Calculated properties

TaNiAu (Imm2) by DFT (r2SCAN) -> density of states at the Fermi energy 0.52 per eV per atom
ZrCo4As2 (P4_2/mnm) by r2SCAN + spin-orbit coupling -> orbital moment μL of Co for spins parallel to the c axis 0.066 Bohr magnetons, m_orb(Co) for M ∥ [110] 0.061 Bohr magnetons
Li2MgZnN2 (R3m) by DFT (LDA) (remark: doubtful: it includes the strain energy of another functional's geometry) -> E_form -0.7 eV per atom
Rb2KYCl6 (P2_1/c) by r2SCAN+rVV10 -> conduction-band density-of-states effective mass 5.6 m_0, Nc at room temperature 3.3e+20 cm^-3, energy offset of the second conduction band from the first 0.00 eV, effective mass (holes) 21 m_0, valence-band density-of-states effective mass 20 m_0, effective density of states in the valence band at room temperature 2.2e+21 cm^-3
Tl2Y2Te3Se (P3m1) by r2SCAN + spin-orbit coupling -> hole-band spin splitting 0.00 meV, linear-in-k valence-band spin-splitting parameter 0.07 eV Å, conduction-band spin splitting Δc 84 meV
CaLa3GaSi3 (Pmm2) by DFT (r2SCAN) -> E_form -0.7 eV per atom
Cs5Rb2Au5 (C2/m) by DFT (r2SCAN) -> ρλ product along the least favorable axis 93.7 ×10⁻¹⁶ Ω m²
CrRu4Al3 (P4/mmm), 99Ru Mössbauer parameters by DFT (r2SCAN) -> average Mössbauer isomer shift (IS) referenced to ruthenium metal -0.28 mm/s
Ti2Sn (P6_3/mmc) by DFT (r2SCAN) -> density of states at the Fermi energy 0.26 per eV per atom
ZnAl6 (Cmcm) by DFT (r2SCAN) -> width of the hyperbolic frequency range 0.00 eV, mean interband ε″ (800–2500 nm) 136
amorphous HfAl2O5, interstitial Ag, mean over sites by hybrid DFT (HSE06) (remark: this method missed its lab check; a learned potential made the glass; often inside a band) -> vertical trap level above the valence band edge for q = +2 → +3 -0.67 eV, energy separation from the vertical +2 → +3 level up to the conduction band edge 6.45 eV, vertical trap level above the valence band edge for q = +1 → +2 -0.20 eV, energy separation from the vertical +1 → +2 level up to the conduction band edge 5.98 eV
CaMgP2O7 (P-1), Mg on the Ca site by r2SCAN with HSE06 band edges -> zero-phonon transition energy for electron capture by the q = +1 defect 5.90 eV, reorganisation energy λ for electron capture by a centre of charge +1 1.58 eV, average phonon energy ⟨ħω⟩ for electron trapping at a defect of charge +1 84 meV, lower bound on the Huang–Rhys factor S for electron capture in charge state +1 18.9, classical barrier height Eb for radiationless electron capture at defect charge +1 2.96 eV, vertical emission energy for radiative electron capture by the +1 state 4.33 eV
AgCuGa2O4 (P-6m2), Ga on the Cu site by r2SCAN with HSE06 band edges (remark: further charges may be stable) -> number of unpaired electrons (q = +2) 0.00, number of unpaired electrons (q = +1) 1, number of unpaired electrons (q = 0) 0.00
BaMg2S3 (Immm), Se substituting for S (6-fold site), 1 in 27 by PET-OMAD-S+D3(BJ) (machine-learned potential) -> substitution energy 0.6 eV
EuFeTeO6 (P-31c), calculated at 300 K by r2SCAN+U -> median free path ℓ of the phonons that carry heat 21 nm, median group velocity vg of the heat carriers 2.8 km/s, median lifetime of heat-carrying phonons 7.6 ps
Ti3O3N2 (Cm) by DFT (r2SCAN) -> maximum longitudinal piezoelectric stress coefficient 1.25 C/m2, effective d33 along the optimum direction 3.6 pC/N, maximum shear piezoelectric coefficient d 4.4 pC/N, absolute value of the hydrostatic piezoelectric charge coefficient 3.6 pC/N, maximum longitudinal piezoelectric voltage coefficient 7.7 mV m/N, maximum k_t² 0.9 %